[r2SCAN meta-GGA] Mg2Mo4NiRh5 (I4/mmm): cell volume V (Z = 2) = 345.8 Å³, volume per atom = 14.41 Å³
[PBE+D3(BJ)] SiGe3 (P3m1): unit cell volume = 89.50 Å³, number of formula units Z = 1
[DFT (PBEsol)] SnGeSi6 (Pm): unit cell volume = 175.2 Å³, number of atoms in the cell = 8, volume per atom = 21.90 Å³
[TPSS] NbNi2 (Immm): cell volume V (6 atoms) = 76.91 Å³